Simulation summary

- (013)-oriented Be<sub>4</sub>CCaN<sub>2</sub> surface (space group Amm2): DFT (r2SCAN) (remark: may be polar) surface formation energy 1.47 J m⁻²
- C<sub>6</sub>H<sub>4</sub>ClNO (space group P2<sub>1</sub>): rVV10 calculated energy band gap 0.51 eV
- Au<sub>3</sub>MnPd<sub>12</sub> (space group P4/mmm), Pd<sub>Au</sub><sup>×</sup> (site 1 of 2), 32-atom cell, from the pure elements: DFT (PBEsol) E<sub>f</sub> 0.26 eV
- EuNiSi<sub>2</sub> (space group Cmcm): DFT (r2SCAN) magnetic moment per atom 0.00 μB/atom
- (110)-oriented MnO<sub>2</sub>Rb surface (space group P-1), outermost layer Rb, subsurface Rb, from the bulk band edges: hybrid DFT (HSE06) VBM depth below vacuum 3.10 eV
- Sr<sub>2</sub>Te<sub>6</sub>Y<sub>3</sub> (space group C2/m): r2SCAN+rVV10 shear modulus of elasticity 24.7 GPa, Young's modulus E 61.2 GPa, Poisson coefficient 0.24, ρ 5.26 g/cm³, B 39.3 GPa, elastic anisotropy (universal index) 1.1
- C8H10O2 (space group P21/c): r2SCAN+rVV10 volume per atom 8.2 Å3/atom
- tetragonal niobyl phosphate, conduction-band electrons: r2SCAN with spin–orbit coupling maximum PF/τ at room temperature 17 ×10¹⁰ W/(m K² s), maximum PF/τ at 600 K 31 ×10¹⁰ W/(m K² s), maximum PF/τ at 900 K 35 ×10¹⁰ W/(m K² s)
- CuSnU (space group P6<sub>3</sub>/mmc), +3% biaxial strain in the (0001) plane: hybrid DFT (HSE06) magnetic moment per atom 0.96 μB/atom
- As<sub>4</sub>Cd<sub>2</sub>InV (space group I-4): hybrid DFT (HSE06) volume per atom 26.3 Å3/atom
- changchengite (BiIrS), -3.6% uniaxial strain along [001], other dimensions held: hybrid DFT (HSE06) calculated minimum direct band gap 1.741 eV, energy relative to the unstrained structure 24.50 meV atom⁻¹, uniaxial stress (tension positive) -11.66 GPa
- AsI<sub>6</sub>Li<sub>2</sub>Tl (space group R-3), -1% uniaxial strain along [0001]: DFT (PBEsol) calculated minimum direct band gap 1.851 eV
- Ag<sub>2</sub>CaSrZn<sub>2</sub> (space group P-3m1): DFT (r2SCAN) interband imaginary permittivity ε″ at 0.5 eV 49, interband imaginary permittivity ε″ at 0.75 eV 32, interband imaginary permittivity ε″ at 1 eV 17, interband imaginary permittivity ε″ at 1.25 eV 21, interband imaginary permittivity ε″ at 1.5 eV 18, interband imaginary permittivity ε″ at 2 eV 8.4
- Ir<sub>2</sub>K<sub>3</sub>O<sub>9</sub>Zr (space group P6<sub>3</sub>/mmc), at 300 K: DFT (r2SCAN) force from third-order IFCs as % of that from second-order IFCs at classical thermal displacements 17, four-phonon percentage of the total scattering rate of heat-carrying phonons 8, coherences' conductivity κ<sub>C</sub> as a percentage of total lattice thermal conductivity 9
- Cu<sub>5</sub>Nb (space group Cmmm): hybrid DFT (HSE06) frequency of the lowest Γ-point optical mode (negative values denote imaginary frequencies) -35.86 1/cm
- silinaite (NaLiSi<sub>2</sub>O<sub>5</sub>·2H<sub>2</sub>O): DFT (r2SCAN) ΔH<sub>f</sub> -2.09 eV per atom